[PBEsol] ZrNb4Co (space group P4/mmm): unit cell volume (6 atoms) = 101.1 Å³
[r2SCAN] monoclinic BiSr2SbO2Te3 (space group Cm): unit cell volume (18 atoms) = 506.9 Å³
[r2SCAN+rVV10] tetragonal CoCeSb2 (space group P4/nmm): unit cell volume (8 atoms) = 182.8 Å³
[LDA] orthorhombic InCuLiS3 (space group Imm2): unit cell volume = 213.8 Å³, number of formula units Z = 2
[r2SCAN] rhombohedral AuRb2Cl (space group R-3m): unit cell volume (hexagonal axes) = 468.4 Å³, number of formula units Z = 3
[r2SCAN] Al5BN6 (space group P31m): unit cell volume (12 atoms) = 114.7 Å³
[r2SCAN] orthorhombic FeNbSi (space group Pnma): unit cell volume = 166.4 Å³, number of formula units Z = 4
[SCAN+rVV10] RbMnSe2 (space group I-4m2): unit cell volume = 222.0 Å³, number of atoms in the cell = 8
[PET-MAD-S 1.6 (machine-learned potential)] tetragonal cesium germanium iodide (CsGeI3) (space group P4/mbm) (remark: doubtful): unit cell volume (10 atoms) = 419.4 Å³
[r2SCAN+rVV10] CuAu-ordered In0.5Ga0.5Sb: unit cell volume = 125.9 Å³, number of atoms in the cell = 4
[vdW-DF3-opt1] monoclinic scandium niobate (ScNbO4) (space group P21/c): unit cell volume (12 atoms) = 141.6 Å³, volume per atom = 11.80 Å³
[r2SCAN] monoclinic AgCaTe2 (space group C2/m): unit cell volume = 507.2 Å³, number of formula units Z = 4, volume per atom = 31.70 Å³
[r2SCAN] rhombohedral ScYAs2 (space group R-3m): unit cell volume (hexagonal axes, 12 atoms) = 270.8 Å³
[r2SCAN] cubic AuPt2 (space group Fd-3m): unit cell volume (24 atoms) = 409.1 Å³
[r2SCAN] hexagonal GaY2P3 (space group P-6m2): unit cell volume (6 atoms) = 128.5 Å³
[r2SCAN] orthorhombic TlCs2Br3 (space group Immm): unit cell volume (12 atoms) = 536.8 Å³, volume per atom = 44.73 Å³
[r2SCAN+U] FeGaF6 (space group R-3): unit cell volume (hexagonal axes) = 289.4 Å³, number of formula units Z = 3
[r2SCAN+D4] BiAlO3 (space group Pcca): unit cell volume = 263.8 Å³, number of atoms in the cell = 20
[PBEsol] orthorhombic Zn2SrSi2N (space group Fmmm): unit cell volume = 403.5 Å³, number of formula units Z = 4, volume per atom = 16.81 Å³
[r2SCAN+rVV10] orthorhombic FrN3H8 (space group C2221): unit cell volume (Z = 4) = 521.8 Å³
[MACE-MPA-0 (machine-learned potential)] trigonal copper aluminum oxide (CuAlO2) (space group P3m1): unit cell volume = 46.74 Å³, number of atoms in the cell = 4
[LDA] orthorhombic AlInN2 (space group Pmm2): unit cell volume = 150.3 Å³, number of formula units Z = 3, volume per atom = 12.52 Å³
[MACE-MPA-0+D3(BJ) (machine-learned potential)] monoclinic In2Cu2SO3 (space group Cm) (remark: doubtful: the cells may differ in a second way, such as a distortion that only some of them made, so their differences needn't come from the stated change): unit cell volume = 234.1 Å³, number of formula units Z = 2, volume per atom = 14.63 Å³
[r2SCAN] tetragonal Ba3IBr2F3 (space group P4/nmm): unit cell volume (Z = 2) = 484.6 Å³
[r2SCAN] monoclinic silver thiocyanate: unit cell volume = 572.2 Å³, number of atoms in the cell = 32
[PBEsol] monoclinic Ag2SiS3 (space group Cc): unit cell volume = 490.4 Å³, number of formula units Z = 4
[LDA] hexagonal Hf2ScTlN2 (space group P63/mmc): unit cell volume (Z = 2) = 173.3 Å³
[GFN1-xTB (tight binding)] monoclinic Al2GaInP3As (space group Cm): unit cell volume = 362.9 Å³, number of formula units Z = 2
[r2SCAN+rVV10] orthorhombic ZrAlBa2S5 (space group Cmc21): unit cell volume (Z = 4) = 891.0 Å³
[r2SCAN] MgZnBeO3 (space group Cmc21): unit cell volume (144 atoms) = 1251 Å³
[r2SCAN] alpha-quartz silica: unit cell volume (Z = 3) = 113.9 Å³
[MACE-MPA-0 (machine-learned potential)] wurtzite boron nitride: unit cell volume = 23.41 Å³, number of atoms in the cell = 4, volume per atom = 5.852 Å³